At the r2SCAN level, intermetallic Ir2Al (space group P2/m) shows a total spin moment of 0.00 μB per formula unit.

According to r2SCAN+U, the bismuth molybdenum oxide Bi2Mo2O7 (space group Cc) has a total spin moment of 4.00 μB per formula unit.

According to r2SCAN+rVV10, YBr4O(ClO2) (space group P-1) has a total spin moment of 0.00 μB per formula unit.

According to r2SCAN+rVV10, NbSiAs2Te (space group P3m1) (remark: the magnetic order is undecided) has a total spin moment of 0.88 μB per formula unit.

At the r2SCAN level, the barium gadolinium molybdenum oxide Ba6Gd2Mo3O18 (space group R-3) (remark: the magnetic order is undecided) shows a total spin moment of 14.00 μB per formula unit.

According to r2SCAN, rutile-type PdF2 has a total spin moment of 0.00 μB per formula unit.

According to r2SCAN, V2O(PO4) (space group I4_1/amd) has a total spin moment of 5.00 μB per formula unit.

At the PBE level, the rubidium iron antimonide Rb6FeSb3 (space group P2_1/m) (remark: another spin order may be lower) shows a total spin moment of 3.03 μB per formula unit.